First-principles data

When Ba4Pt (space group Pm-3m) is calculated with LDA, the cell volume V (5 atoms) is 222.9 Å³ and the volume per atom is 44.58 Å³.

We ran PBE on GaAlO3 (space group R3m) and found that its cell volume V (hexagonal axes) is 148.0 Å³ and its number of atoms in the cell is 15.

When CoNb (space group Pm-3m) is calculated with MS1, the cell volume V (2 atoms) is 29.11 Å³ and the volume per atom is 14.55 Å³.

When AuAsS2 (space group Cm) is calculated with rev-vdW-DF2, the cell volume V (Z = 2) is 181.3 Å³.

We ran PET-OMAD-S (machine-learned potential) on Au2SiBi2 (space group P2_1/m) and found that its cell volume V (Z = 2) is 240.6 Å³ and its volume per atom is 24.06 Å³.

We ran HSE06 on BaSrInAsO6 (space group F-43m) and found that its cell volume V (40 atoms) is 507.5 Å³ and its volume per atom is 12.69 Å³.

When Ce2Ag2O2TeS (space group Imma) is calculated with r2SCAN, the cell volume V (32 atoms) is 643.1 Å³ and the volume per atom is 20.10 Å³.

We ran r2SCAN on Ba2TiO4 (space group Fddd) and found that its cell volume V is 1061 Å³ and its number of formula units Z is 8.